Simulation summary

* Rb2P3 (Fddd, #70): r2SCAN+rVV10 cell volume 2502 Å³, number of atoms in the cell 80, volume per atom 31.27 Å³
* ZrTaCo3Ni (R3m): PET-OMat-S (machine-learned potential) unit cell volume (hexagonal axes, 18 atoms) 237.6 Å³, volume per atom 13.20 Å³